[DFT-r2SCAN] LiAgPdCl6 in P42nm: electric field gradient Vzz at Li = -0.029 ×10²¹ V/m², (Vxx − Vyy)/Vzz at the Li site = 0.89, abs(CQ) for Li = 0.028 MHz, highest-frequency Li NQR line = 0.016 MHz, electric field gradient Vzz at Ag = -2.94 ×10²¹ V/m², (Vxx − Vyy)/Vzz at the Ag site = 0.11
[DFT-r2SCAN] La2Ni3RhP4 in P-4m2, tetragonal: electric field gradient Vzz at La = 1.32 ×10²¹ V/m², (Vxx − Vyy)/Vzz at the La site = 0.57, abs(CQ) for La = 6.58 MHz, highest-frequency La NQR line = 1.36 MHz, electric field gradient Vzz at Rh = -4.70 ×10²¹ V/m², (Vxx − Vyy)/Vzz at the Rh site = 0.00
[DFT-r2SCAN] Sr2NiAgAs4 in Amm2, orthorhombic: electric field gradient Vzz at Ni = -3.43 ×10²¹ V/m², (Vxx − Vyy)/Vzz at the Ni site = 0.96, abs(CQ) for Ni = 13.5 MHz, highest-frequency Ni NQR line = 7.70 MHz, electric field gradient Vzz at Ag = -3.28 ×10²¹ V/m², (Vxx − Vyy)/Vzz at the Ag site = 0.63
[r2SCAN+rVV10] RbAgThCl6 in P-31c, trigonal: electric field gradient Vzz at Rb = -1.81 ×10²¹ V/m², (Vxx − Vyy)/Vzz at the Rb site = 0.00, abs(CQ) for Rb = 5.83 MHz, highest-frequency Rb NQR line = 2.92 MHz, electric field gradient Vzz at Ag = 0.007 ×10²¹ V/m², (Vxx − Vyy)/Vzz at the Ag site = 0.00
[DFT-r2SCAN] BIBO (BiB3O6): electric field gradient Vzz at Bi = -54.2 ×10²¹ V/m², (Vxx − Vyy)/Vzz at the Bi site = 0.67, abs(CQ) for Bi = 553 MHz, highest-frequency Bi NQR line = 88.7 MHz
[r2SCAN+rVV10] KBaPSe4 in Pnma, orthorhombic: electric field gradient Vzz at K = 1.31 ×10²¹ V/m², (Vxx − Vyy)/Vzz at the K site = 0.64, abs(CQ) for K = 1.91 MHz, highest-frequency K NQR line = 1.02 MHz, electric field gradient Vzz at Ba = -5.97 ×10²¹ V/m², (Vxx − Vyy)/Vzz at the Ba site = 0.42
[r2SCAN+rVV10] LiTl3Th2Te6 in C2/m, monoclinic: electric field gradient Vzz at Li = -0.009 ×10²¹ V/m², (Vxx − Vyy)/Vzz at the Li site = 0.14, abs(CQ) for Li = 0.0084 MHz, highest-frequency Li NQR line = 0.0042 MHz, electric field gradient Vzz at Th = 1.20 ×10²¹ V/m², (Vxx − Vyy)/Vzz at the Th site = 0.20
[DFT-r2SCAN] Sr2BiGaO6 in P21/c: electric field gradient Vzz at Sr = -4.61 ×10²¹ V/m², (Vxx − Vyy)/Vzz at the Sr site = 0.69, abs(CQ) for Sr = 34.0 MHz, highest-frequency Sr NQR line = 5.44 MHz, electric field gradient Vzz at Bi = 2.27 ×10²¹ V/m², (Vxx − Vyy)/Vzz at the Bi site = 0.13
[DFT-r2SCAN] ordered W0.75Mo0.25Fe2 in P3m1, trigonal: electric field gradient Vzz at Mo = -0.83 ×10²¹ V/m², (Vxx − Vyy)/Vzz at the Mo site = 0.00, abs(CQ) for Mo = 0.439 MHz, highest-frequency Mo NQR line = 0.132 MHz
[DFT-r2SCAN] BaPr2In2O7 in P42/mnm, tetragonal: electric field gradient Vzz at Ba = -13.9 ×10²¹ V/m², (Vxx − Vyy)/Vzz at the Ba site = 0.38, abs(CQ) for Ba = 79.5 MHz, highest-frequency Ba NQR line = 40.7 MHz, electric field gradient Vzz at In = 4.45 ×10²¹ V/m², (Vxx − Vyy)/Vzz at the In site = 0.48
[DFT-r2SCAN] SrCuS2 in P4/nmm: electric field gradient Vzz at Sr = 3.70 ×10²¹ V/m², (Vxx − Vyy)/Vzz at the Sr site = 0.00, abs(CQ) for Sr = 27.3 MHz, highest-frequency Sr NQR line = 4.55 MHz, electric field gradient Vzz at Cu = -7.34 ×10²¹ V/m², (Vxx − Vyy)/Vzz at the Cu site = 0.00
[DFT-r2SCAN] ScHf2Cu4Ge4 in Immm, orthorhombic: electric field gradient Vzz at Sc = 0.20 ×10²¹ V/m², (Vxx − Vyy)/Vzz at the Sc site = 0.33, abs(CQ) for Sc = 1.06 MHz, highest-frequency Sc NQR line = 0.224 MHz, electric field gradient Vzz at Hf = 8.62 ×10²¹ V/m², (Vxx − Vyy)/Vzz at the Hf site = 0.63
[r2SCAN+U] NiPt3O6 in Cmmm, orthorhombic: electric field gradient Vzz at Ni = 7.66 ×10²¹ V/m², (Vxx − Vyy)/Vzz at the Ni site = 0.65, abs(CQ) for Ni = 30.0 MHz, highest-frequency Ni NQR line = 16.0 MHz
[DFT-r2SCAN] CuAlS2 in P-4m2, tetragonal: electric field gradient Vzz at Cu = -1.88 ×10²¹ V/m², (Vxx − Vyy)/Vzz at the Cu site = 0.00, abs(CQ) for Cu = 9.98 MHz, highest-frequency Cu NQR line = 4.99 MHz, electric field gradient Vzz at Al = 0.63 ×10²¹ V/m², (Vxx − Vyy)/Vzz at the Al site = 0.00
[DFT-r2SCAN] K3ClF6 in P21/c, monoclinic: electric field gradient Vzz at Cl = -74.7 ×10²¹ V/m², (Vxx − Vyy)/Vzz at the Cl site = 0.01, abs(CQ) for Cl = 148 MHz, highest-frequency Cl NQR line = 73.8 MHz
[DFT-r2SCAN] CaPd4Zn2In in R-3m: electric field gradient Vzz at Ca = 0.15 ×10²¹ V/m², (Vxx − Vyy)/Vzz at the Ca site = 0.00, abs(CQ) for Ca = 0.147 MHz, highest-frequency Ca NQR line = 0.032 MHz, electric field gradient Vzz at Zn = 0.42 ×10²¹ V/m², (Vxx − Vyy)/Vzz at the Zn site = 0.00
[DFT-r2SCAN] AgZr6N4 in Cmcm, orthorhombic: electric field gradient Vzz at Ag = 7.57 ×10²¹ V/m², (Vxx − Vyy)/Vzz at the Ag site = 0.32
[DFT-r2SCAN] CoPd2Se4 in C2/m, monoclinic: electric field gradient Vzz at Co = 1.03 ×10²¹ V/m², (Vxx − Vyy)/Vzz at the Co site = 0.48, abs(CQ) for Co = 10.5 MHz, highest-frequency Co NQR line = 2.20 MHz
[r2SCAN+rVV10] La4Ir2Te in R-3m, rhombohedral: electric field gradient Vzz at Te = 5.82 ×10²¹ V/m², (Vxx − Vyy)/Vzz at the Te site = 0.00
[r2SCAN+rVV10] La3CAs in Cmcm: electric field gradient Vzz at C = -0.29 ×10²¹ V/m², (Vxx − Vyy)/Vzz at the C site = 0.46, electric field gradient Vzz at As = -5.12 ×10²¹ V/m², (Vxx − Vyy)/Vzz at the As site = 0.37, abs(CQ) for As = 38.5 MHz, highest-frequency As NQR line = 19.7 MHz
[r2SCAN+rVV10] CsTl2InCl6 in R-3, rhombohedral: electric field gradient Vzz at In = -0.35 ×10²¹ V/m², (Vxx − Vyy)/Vzz at the In site = 0.00, abs(CQ) for In = 6.44 MHz, highest-frequency In NQR line = 1.07 MHz, electric field gradient Vzz at Cl = 10.1 ×10²¹ V/m², (Vxx − Vyy)/Vzz at the Cl site = 0.32
[DFT-r2SCAN] La2Rh4AlSi3 in P-4m2: electric field gradient Vzz at La = 5.34 ×10²¹ V/m², (Vxx − Vyy)/Vzz at the La site = 0.41, abs(CQ) for La = 26.6 MHz, highest-frequency La NQR line = 5.60 MHz, electric field gradient Vzz at Al = -0.74 ×10²¹ V/m², (Vxx − Vyy)/Vzz at the Al site = 0.00
[DFT-r2SCAN] Cs4RhO5 in I4, tetragonal: electric field gradient Vzz at Cs = -13.0 ×10²¹ V/m², (Vxx − Vyy)/Vzz at the Cs site = 0.90, abs(CQ) for Cs = 1.07 MHz, highest-frequency Cs NQR line = 0.210 MHz, electric field gradient Vzz at Rh = 21.5 ×10²¹ V/m², (Vxx − Vyy)/Vzz at the Rh site = 0.00
[DFT-r2SCAN] Ca4RhAu in P4/mmm, tetragonal: electric field gradient Vzz at Ca = -0.64 ×10²¹ V/m², (Vxx − Vyy)/Vzz at the Ca site = 0.94, abs(CQ) for Ca = 0.631 MHz, highest-frequency Ca NQR line = 0.122 MHz, electric field gradient Vzz at Rh = -0.61 ×10²¹ V/m², (Vxx − Vyy)/Vzz at the Rh site = 0.00
[DFT-r2SCAN] DyFe2Ge2 in I4/mmm, tetragonal: electric field gradient Vzz at Fe = -0.21 ×10²¹ V/m², (Vxx − Vyy)/Vzz at the Fe site = 0.00, electric field gradient Vzz at Ge = 6.54 ×10²¹ V/m², (Vxx − Vyy)/Vzz at the Ge site = 0.00, abs(CQ) for Ge = 31.0 MHz, highest-frequency Ge NQR line = 5.16 MHz
[r2SCAN+rVV10] NaSmSe2 in R-3m, rhombohedral: electric field gradient Vzz at Na = -0.04 ×10²¹ V/m², (Vxx − Vyy)/Vzz at the Na site = 0.00, abs(CQ) for Na = 0.100 MHz, highest-frequency Na NQR line = 0.050 MHz, electric field gradient Vzz at Se = -0.04 ×10²¹ V/m², (Vxx − Vyy)/Vzz at the Se site = 0.00
[DFT-r2SCAN] MnIrP in Pnma, orthorhombic: electric field gradient Vzz at Mn = -2.56 ×10²¹ V/m², abs(CQ) for Mn = 20.4 MHz, highest-frequency Mn NQR line = 6.12 MHz, electric field gradient Vzz at P = -1.94 ×10²¹ V/m², (Vxx − Vyy)/Vzz at the P site = 0.83
[DFT-r2SCAN] Mg3Rh2Pd in Cmmm, orthorhombic: electric field gradient Vzz at Rh = -0.98 ×10²¹ V/m², (Vxx − Vyy)/Vzz at the Rh site = 0.07, electric field gradient Vzz at Pd = 2.66 ×10²¹ V/m², (Vxx − Vyy)/Vzz at the Pd site = 0.23, abs(CQ) for Pd = 42.5 MHz, highest-frequency Pd NQR line = 12.6 MHz
[DFT-r2SCAN] Zr2AuAl in I4/mmm: electric field gradient Vzz at Zr = 0.91 ×10²¹ V/m², (Vxx − Vyy)/Vzz at the Zr site = 0.00, abs(CQ) for Zr = 3.89 MHz, highest-frequency Zr NQR line = 1.17 MHz, electric field gradient Vzz at Al = -3.23 ×10²¹ V/m², (Vxx − Vyy)/Vzz at the Al site = 0.00
[r2SCAN+rVV10] La2OSe2 in Cmc21, orthorhombic: electric field gradient Vzz at O = 2.45 ×10²¹ V/m², (Vxx − Vyy)/Vzz at the O site = 0.29, abs(CQ) for O = 1.52 MHz, highest-frequency O NQR line = 0.448 MHz
[DFT-r2SCAN] CsAlBP2O8(OH) in P21/c: electric field gradient Vzz at B = -0.24 ×10²¹ V/m², (Vxx − Vyy)/Vzz at the B site = 0.11, abs(CQ) for B = 0.237 MHz, highest-frequency B NQR line = 0.119 MHz
[DFT-r2SCAN] CoPt12Sn3 in P4/mmm, tetragonal: electric field gradient Vzz at Co = -3.37 ×10²¹ V/m², (Vxx − Vyy)/Vzz at the Co site = 0.00, abs(CQ) for Co = 34.2 MHz, highest-frequency Co NQR line = 7.33 MHz